First-principles data

* NiSnSe in P213: r2SCAN meta-GGA unit cell volume (12 atoms) 222.7 Å³, volume per atom 18.56 Å³
* Y2O2Se in P-3m1: vdW-DF3-opt2 cell volume (5 atoms) 85.78 Å³, volume per atom 17.16 Å³
* rutile ruthenia: GFN1-xTB (tight binding) unit-cell volume 63.36 Å³, number of atoms in the cell 6
* HfZr$_{2}$TiO$_{8}$ in I$\bar{4}$: DFT (PBEsol) unit cell volume 259.8 Å³, number of formula units Z 2
* Au2UTe6 in P21/m: r2SCAN+rVV10 unit-cell volume (Z = 4) 1043 Å³
* Ti3VAl2N2 in P3m1: r2SCAN+SOC volume of the conventional unit cell 101.2 Å³, number of atoms in the cell 8
* AlSeCl in P-1: MACE-MPA-0+D3(BJ) (machine-learned potential) unit-cell volume (6 atoms) 158.3 Å³
* Mg2HfSiO6 in R3: DFT (PBE) unit cell volume (hexagonal axes) 306.9 Å³, number of formula units Z 3
* LuAu$_{2}$In in Fm$\bar{3}$m: SevenNet-l3i5 (machine-learned potential) cell volume V 332.3 Å³, number of atoms in the cell 16, volume per atom 20.77 Å³
* K$_{2}$AuP in Cmcm: r2SCAN+rVV10 volume of the conventional unit cell 435.7 Å³, number of formula units Z 4, volume per atom 27.23 Å³
* Hf$_{2}$GaC in P6$_{3}$/mmc: DFT (PBEsol) unit cell volume 127.4 Å³, number of atoms in the cell 8
* HfZr$_{2}$TiN$_{4}$ in Pmm2: r2SCAN meta-GGA volume of the unit cell (8 atoms) 90.73 Å³
* ZrTiV$_{10}$ in C2/m: WC unit cell volume 337.9 Å³, number of formula units Z 2
* W$_{2}$CrO$_{9}$ in Cmmm: MACE-MPA-0 (machine-learned potential) unit-cell volume 358.6 Å³, number of atoms in the cell 24
* Sb4SSeTe4 in Cm: rVV10 cell volume (20 atoms) 629.5 Å³
* plumbojarosite (PbFe$_{6}$(SO$_{4}$)$_{4}$(OH)$_{12}$): r2SCAN+U+rVV10 volume of the unit cell (hexagonal axes, Z = 3) 1542 Å³
* TaNb$_{5}$Fe$_{2}$ in I4/mmm: DFT-LDA unit cell volume 245.8 Å³, number of atoms in the cell 16
* NdLaBr4 in C2/m: PBE+D3(BJ) cell volume V 342.5 Å³, number of atoms in the cell 12, volume per atom 28.54 Å³
* Zr$_{4}$TiGa in P4/mmm: HISS unit cell volume (Z = 1) 126.2 Å³, volume per atom 21.03 Å³
* beta′-europium(III) molybdate: r2SCAN meta-GGA unit cell volume 1180 Å³, number of formula units Z 4
* Sr$_{2}$CdSi in Amm2: HSEsol volume of the unit cell (8 atoms) 249.2 Å³
* WC-type molybdenum mononitride: DFT-LDA volume of the conventional unit cell 19.59 Å³, number of atoms in the cell 2
* Na$_{3}$TeF in Pm$\bar{3}$m: AM05 cell volume V (Z = 1) 104.8 Å³, volume per atom 20.96 Å³
* AgAuZnGeTe$_{4}$ in I$\bar{4}$: r2SCAN meta-GGA unit-cell volume (Z = 2) 483.6 Å³